## hexagonal MoO3 [P63], (10-10)-plane biaxial strain: -1.2%
PBEsol results
static ε_r: 20.2
experiment: unstrained MoO3 (Pnma): static permittivity = 35 (298 K)

## YAg [R-3m]
PBEsol results
computed band gap: 0.00 eV
experiment: YAg (B2 (CsCl type), Pm-3m): band gap = 0 eV (a metal, no gap)

## orthorhombic Ca2Pd4Zn3 [Cmce]
r2SCAN results
Pd 4d orbital occupancy per atom: 9.6
normalized first moment of the occupied Pd 4d projected density of states about E_F: -2.98 eV
Zn 3d orbital occupancy per atom: 10
normalized first moment of the occupied Zn 3d projected density of states about E_F: -7.23 eV

## La5Se5S2 [C2/m]
r2SCAN+rVV10 results
L* value: 53
redness (a*): 0.00
CIELAB b*: -5
chroma (C*_ab): 5

## orthorhombic Sr3Ag2Au [Cmmm]
r2SCAN results
V_zz(Ag): -0.49 ×10²¹ V/m²
EFG asymmetry parameter η at the Ag site: 0.26

## Sc8BiSb5 [I-4]
r2SCAN results
worst-axis ρ_0λ: 100 ×10⁻¹⁶ Ω m²
current spin polarization: 87 %

## Si, defect pair of substitutional tellurium and substitutional gallium
HSE06 results
net spin magnetic moment m_s at defect charge +1: 0 μB
net spin magnetic moment m_s at defect charge 0: 1 μB

## GeSi7O16 [Immm]
r2SCAN results
E_f: -2.73 eV atom⁻¹

## monoclinic Ca6(Te2O6)(TeO3)2Br4 [C2/m]
r2SCAN results
mean atomic volume: 18.1 Å³ per atom

## CaCu3Ni4O12 [Im-3]
r2SCAN+DMFT at 600 K results
minimum of the magnetic-ion character at the VBM and at the CBM (DMFT, 0 if gapless or if the gap is set by a wide band): 0.00 %

## monoclinic HfO2 [P21/c], C on O's site next to In on Hf's site
HSE06 results
remark: the host may rearrange around C_O–In_Hf(+2)
binding energy E_b (positive if bound) for E_F = E_v + E_g/2: 1.22 eV

## tetragonal Ag4TeS4 [I4/m]
r2SCAN results
K_0: 54 GPa

## monoclinic Pd2PtTe4 [C2/m]
r2SCAN results
reflectivity at 450 nm: 58 %
reflectivity at 550 nm: 65 %
reflectivity at 633 nm: 69 %
reflectivity at 650 nm: 70 %

## rhombohedral Li3CdAsSe [R-3m]
r2SCAN+rVV10 results
K_0: 42 GPa

## C8H4O8Pb2 [P-1]
r2SCAN results
non-SOC r2SCAN band gap: 4.07 eV

## orthorhombic NiPd14Pt [Amm2]
r2SCAN results
Ni 3d orbital occupancy per atom: 8.6
normalized first moment of the occupied Ni 3d projected density of states about E_F: -2.45 eV
Pd 4d orbital occupancy per atom: 9.3
normalized first moment of the occupied Pd 4d projected density of states about E_F: -2.64 eV
Pt 5d orbital occupancy per atom: 9.0
normalized first moment of the occupied Pt 5d projected density of states about E_F: -3.13 eV